Simulation summary

monoclinic Bi3LaSe6 (P2_1/m), F dopant on a Se site (F_Se), 2e site, x = 0.97, y = 0.25, z = 0.11, in the growth limit that most favours the defect / r2SCAN+rVV10 with HSE06 band edges (remark: further charges may be stable) / formation energy at the VBM for charge state +1 0.15 eV / formation energy at the VBM for charge state -1 2.71 eV
trigonal SnHfSSe3 (P3m1), at p = 2 GPa / HSE06+D3 / relative volume change -6.852 %
tetragonal BiMgBaH (P4/nmm) / SOGGA / hole effective mass m_h* harmonically averaged over directions 0.220 m0
monoclinic Al8O18B4 (C2/m) / r2SCAN / DOS effective mass m_d* of the conduction band 0.61 m0 / effective density of states in the conduction band at 300 K 1.2e+19 cm^-3 / gap to the next-higher conduction band 0.61 eV / hole effective mass 12 m0 / density of states effective mass of holes 9.2 m0 / 300 K effective density of valence-band states N_V 7e+20 cm^-3
Y2PtAl3 (P63/mmc) / r2SCAN / PDOS(E_F) of yttrium 4d orbitals per eV per atom of Y 1.35 / PDOS(E_F) of platinum 5d orbitals per eV per atom of Pt 0.43 / PDOS(E_F) of aluminum 3p orbitals per eV per atom of Al 0.26
monoclinic Bi8Ni8Y10CsTe4 (Pm) / r2SCAN+rVV10 / modulus of rigidity 25 GPa / E 64 GPa
NiAs-type ScTe (P63/mmc) / PBEsol / product of bulk resistivity and electron mean free path 17.6 10⁻¹⁶ Ω m² / resistivity × electron MFP, best axis 13.2 10⁻¹⁶ Ω m² / ρ × λ (worst-case axis) 21.2 10⁻¹⁶ Ω m² / transport spin polarization (negative if minority spins dominate) 0.00 %
tetragonal Cu5Rb3Se5 (P4/nmm) / r2SCAN+rVV10 / volume 22.5 Å³/atom